HSE06+D3 run on C₁₆H₄F₆P₂Se₂ (P1̄, #2) finished: longest center-to-vertex distance in the C coordination polyhedron = 1.460 Å